{"compound": "Ti2FeIn", "space_group": "P-1", "method": "PET-OMat-S (machine-learned potential)", "cell volume [Å³]": 134.5, "number of atoms in the cell": 8}
{"compound": "MgAl2Te4", "space_group": "R-3m", "method": "HSE06+D3", "cell volume (hexagonal axes, Z = 3) [Å³]": 614.2, "volume per atom [Å³]": 29.25}
{"compound": "Fe3CoPt4", "space_group": "C2/m", "method": "MACE-MPA-0 (machine-learned potential)", "cell volume (Z = 2) [Å³]": 223.3, "volume per atom [Å³]": 13.96}
{"compound": "LaPd", "space_group": "P21/m", "method": "DFT-r2SCAN", "cell volume [Å³]": 102.5, "number of atoms in the cell": 4}
{"compound": "Sc5Al2As", "space_group": "I4/mcm", "method": "DFT-r2SCAN", "cell volume [Å³]": 657.6, "number of formula units Z": 4, "volume per atom [Å³]": 20.55}
{"compound": "corundum-type Mg4Ta2O9", "space_group": "P-3c1", "method": "r2SCAN0", "cell volume [Å³]": 317.7, "number of atoms in the cell": 30}
{"compound": "Mg2ScRuO6", "space_group": "P1", "method": "DFT-r2SCAN", "cell volume [Å³]": 214.6, "number of atoms in the cell": 20}
{"compound": "Cu2Ta2Se5", "space_group": "R-3m", "method": "r2SCAN+rVV10", "cell volume (hexagonal axes) [Å³]": 523.3, "number of atoms in the cell": 27}
{"compound": "SrInBi", "space_group": "P4/nmm", "method": "r2SCAN+rVV10", "cell volume (Z = 2) [Å³]": 216.2}
{"compound": "Rb2TlVO4", "space_group": "Imm2", "method": "DFT-r2SCAN", "cell volume [Å³]": 325.1, "number of atoms in the cell": 16}
{"compound": "Ba3HfTiMnO9", "space_group": "P3m1", "method": "DFT-r2SCAN", "cell volume [Å³]": 194.2, "number of formula units Z": 1, "volume per atom [Å³]": 12.95}
{"compound": "half-Heusler YNiBi", "space_group": "F-43m", "method": "r2SCAN+rVV10", "cell volume (Z = 4) [Å³]": 264.7}
{"compound": "PbZnO2", "space_group": "P4mm", "method": "r2SCAN+rVV10", "cell volume (12 atoms) [Å³]": 205.9}
{"compound": "RuRh2Pt", "space_group": "I-4m2", "method": "r2SCAN+SOC", "cell volume [Å³]": 112.2, "number of formula units Z": 2}
{"compound": "Zr4GeC2S", "space_group": "P-6m2", "method": "DFT (LDA)", "cell volume (Z = 1) [Å³]": 123.0}
{"compound": "1T-ZrSe2", "method": "HSEsol", "cell volume [Å³]": 76.08, "number of formula units Z": 1, "volume per atom [Å³]": 25.36}
{"compound": "Ti2Pd3", "space_group": "Cmcm", "method": "PET-OMat-S (machine-learned potential)", "cell volume [Å³]": 314.4, "number of formula units Z": 4}
{"compound": "W2SSe3", "space_group": "P3m1", "method": "DFT (LDA)", "cell volume [Å³]": 114.5, "number of atoms in the cell": 6, "volume per atom [Å³]": 19.08}
{"compound": "ZrCuSn", "space_group": "P63mc", "method": "HISS", "cell volume [Å³]": 111.6, "number of formula units Z": 2}
{"compound": "TiPtGa", "space_group": "P63/mmc", "method": "DFT (LDA)", "cell volume (Z = 2) [Å³]": 87.71}
{"compound": "ScCoNiB2", "space_group": "I-4m2", "method": "WC", "cell volume (Z = 2) [Å³]": 99.41}
{"compound": "CoPt", "space_group": "Pm-3m", "method": "MACE-MPA-0 (machine-learned potential)", "cell volume [Å³]": 27.42, "number of atoms in the cell": 2, "volume per atom [Å³]": 13.71}
{"compound": "Sn2H6Cl5SeTa", "space_group": "Cmc21", "method": "PET-MAD-S 1.6+D3(BJ) (machine-learned potential)", "cell volume [Å³]": 1301, "number of atoms in the cell": 60, "volume per atom [Å³]": 21.69}
{"compound": "GeF2", "space_group": "P212121", "method": "r2SCAN+rVV10", "cell volume (12 atoms) [Å³]": 183.0}